First-principles data

Crystal & Space group & System & Theory & Thermopower S with 1e+18 carriers/cm³ at 600 K [uV/K] & Thermopower S with 1e+19 carriers/cm³ at 600 K [uV/K] & Thermopower S with 1e+20 carriers/cm³ at 600 K [uV/K] & Thermopower S with 1e+21 carriers/cm³ at 600 K [uV/K] \\
\hline
CuSe$_3$SrY & No. 63 & hole-type charge carriers & HSE06 with spin–orbit coupling & 582 & 386 & 208 & 74 \\